DFT-r2SCAN predicts that Bi3CuS5 (space group C2/m) has a b-axis electron effective mass of 0.18 m_e, an electron eff. mass (16° off the (100) normal) of 0.60 m_e and an electron mass 16° off the c-axis of 0.92 m_e.
DFT-r2SCAN predicts that the Ca-Y-Pt compound Ca₄YPt₅ (space group P4/mmm, #123) has an abs. cross section per particle volume (small sphere in water, 400–700 nm) of 30 μm²/μm³ and an abs. cross section per particle volume (small sphere in water, 700–1350 nm) of 3.4 μm²/μm³.
DFT-HSE06 gives lithium thallium mercury fluoride (LiTlHgF₆) (space group P3̄1c, #163) a calculated minimum direct energy gap of 3.48 eV, a calculated fundamental gap including spin–orbit effects of 3.37 eV and a calculated direct gap Eg,dir with spin-orbit coupling included of 3.37 eV.
HSE06 with r2SCAN's spin-orbit shift gives CF on BiITe a calculated band gap of BiITe of 1.17 eV and a calculated band gap of CF of 4.91 eV.
DFT-HSE06 predicts that Cl_O in C₄H₄CaO₆ (space group C2/c, #15) (site 8f at 0.1 0.46 0.8) has a (0/+1) CTL above the VBM of 3.97 eV and a (0/+1) CTL below the CBM of 2.34 eV.
DFT-r2SCAN gives dysprosium ruthenium phosphide (DyRu₂P₂) (space group I4/mmm, #139) an intraband plasma frequency of 4.35 eV, a Fermi velocity vF (rms) of 5.50 ×10⁵ m/s, a resistivity–mean free path product (ρλ) of 15.8 ×10⁻¹⁶ Ω m², a minimum plasma frequency of 3.76 eV, a maximum Drude plasma frequency of 5.35 eV and a ρλ product along the best axis of 11.4 ×10⁻¹⁶ Ω m².
DFT-r2SCAN gives praseodymium tungsten nitride (PrWN₃) (space group R3c, #161) a hole effective mass in the ab plane of 1.6 m_e and a hole effective mass along c of 1.6 m_e.
HISS gives the Mn-Pt-Cu compound MnPtCu₂ (space group P4/mmm, #123) (at 5 GPa) a calculated VBM–CBM gap of 0.00 eV.
DFT-r2SCAN gives Zr3Ni (space group Cmcm) a calculated VBM–CBM gap of 0.00 eV.
DFT-r2SCAN predicts that the Sr-Mg-Ag compound Sr₂Mg₂Ag₁₅ (space group R3̄m, #166) has a partial DOS of Sr 4d states at EF per eV and Sr atom of 0.58 and a partial DOS of Ag 4d states at EF per eV and Ag atom of 0.043.
DFT-HSE06 predicts that La4PtSeS2 (space group P2/m) has a DOS within ~0.4 eV of EF of 0.514 states/eV per atom.
r2SCAN with HSE06 band edges gives Hg_Ag in AgCuHgGeS₄ (space group I4̄, #82) (in the growth that favours it most) a formation energy in the +1 charge state with the Fermi level at the valence band maximum of -0.55 eV and a formation energy in the 0 charge state with the Fermi level at the valence band maximum of 0.48 eV.
r2SCAN+rVV10 predicts that sodium palladium hydride (Na₂PdH₄) (space group Cmce, #64) has a magnetization M of 0.00 Bohr magnetons per atom.
DFT-r2SCAN gives Cu₂SiO₃ (space group Cmc2₁, #36) a second-order elastic constant C44 of 34.8 GPa, a second-order elastic constant C55 of 4.3 GPa and a second-order elastic constant C66 of 1.6 GPa.
r2SCAN+rVV10 predicts that strontium gold selenide (SrAu₂Se₂) (space group I4₁/amd, #141) has a bulk elastic modulus of 40 GPa.
r2SCAN+rVV10 predicts that MgRhBi (space group P21/c) has a magnetization M of 0.00 Bohr magnetons per atom.